SCAN0 gives tetragonal GaAlN$_{2}$ (P4/nmm) (5 GPa) a theoretical minimum direct band gap of 4.950 eV.

r²SCAN shifted to the HSE06 gap predicts that hexagonal SrTiO$_{3}$ (strontium titanate) (P6$_{3}$/mmc) has a RI at 589 nm (polarization ⊥ c) of 2.24 and a refractive index n$_{c}$ at 589 nm of 2.26. In experiments on SrTiO3 (cubic, Pm-3m), the refractive index is 2.41 (mean index).

r²SCAN+rVV10 predicts that TiSi$_{2}$ (001) (Cmcm)/ThCl$_{4}$ (101) has a minimum atom–atom distance between film and substrate of 2.49 Å and an interfacial dipole of 0.0395 eV.

r²SCAN+rVV10 gives rhombohedral K$_{3}$Pu$_{3}$SbSe$_{8}$ (R-3m) a ⟨q$_{Bader}$⟩(K) of 0.81 e, a ⟨q$_{Bader}$⟩(Pu) of 1.78 e, a ⟨q$_{Bader}$⟩(Sb) of 1.07 e and a ⟨q$_{Bader}$⟩(Se) of -1.11 e.